| Formula | Space group | Case | Method | Remark | Result |
|---|---|---|---|---|---|
| SiZn2 | Fm-3m, cubic | - | DFT-PBEsol | - | V/N 16.4 Å³ per atom |
| Ag4Ca2Ga5 | Immm, orthorhombic | - | DFT-r2SCAN | - | interband ε2 at 0.5 eV 72; interband ε2 at 0.75 eV 64; interband ε2 at 1 eV 44; interband ε2 at 1.25 eV 36; interband ε2 at 1.5 eV 27; interband ε2 at 2 eV 18 |
| Ca3K2Rb2Sb4Sr | Fmm2, orthorhombic | - | DFT-r2SCAN | - | V/N 41.5 Å³ per atom |
| BaCo2O8P2 | P-3, trigonal | - | r2SCAN+U | - | rate of change of the band gap with pressure -6.8 meV/GPa; calculated volume deformation potential of the band gap aV 0.54 eV; calculated dE_g^dir/d ln V 0.41 eV; logarithmic volume derivative of the magnetic moment 0.02; bulk modulus 78.3 GPa |
| AlInY3 | Cmcm, orthorhombic | - | DFT-r2SCAN | - | number of electrons in occupied 3p states per Al atom 2.2; mean energy of the filled aluminum 3p states measured from the Fermi level -1.96 eV |
| Fe4CoGa2 | R-3m | - | PBEsol+DMFT | - | maximum long-time d-shell magnetic moment in the paramagnetic phase 2.061 Bohr magnetons; largest instantaneous d-electron local moment 2.466 Bohr magnetons |
| B7Bi3P2Sb2 | R3m, rhombohedral | under 5 GPa | DFT-HSE06 | - | calculated bandgap 0.66 eV |
| Sr12Fe8O27 | P-1 | - | r2SCAN+U | - | formation energy from the elements -2.44 eV atom⁻¹ |
| B2Cr2V | P4/mbm, tetragonal | - | DFT-r2SCAN | - | electric field gradient Vzz at V -0.23 ×10²¹ V/m²; electric field gradient asymmetry η at the vanadium nucleus 0.00; size of the V NMR quadrupolar coupling CQ 0.291 MHz; highest NQR transition frequency for V 0.062 MHz; electric field gradient Vzz at Cr 0.81 ×10²¹ V/m²; electric field gradient asymmetry η at the chromium nucleus 0.64 |
| Al8GaRh2 | C2/m, monoclinic | - | DFT-r2SCAN | - | product of resistivity and electron mean free path along the least favourable axis 25.5 ×10⁻¹⁶ Ω m² |
| a-InGaZnO4 | - | Sn(In) center | DFT-HSE06 | this method failed its lab check; a learned potential made the glass; only 3 of 6 sites gave a value; often metastable | σ[ε(+1/0)] over sites, level referenced to the VBM 0.07 eV |
| CrFe2GaN | C2/m, monoclinic | - | DFT-r2SCAN | - | electric field gradient Vzz at Ga -3.86 ×10²¹ V/m²; electric field gradient asymmetry η at the gallium nucleus 0.69; size of the Ga NMR quadrupolar coupling CQ 16.0 MHz; highest NQR transition frequency for Ga 8.58 MHz; electric field gradient Vzz at N -1.68 ×10²¹ V/m²; electric field gradient asymmetry η at the nitrogen nucleus 0.22 |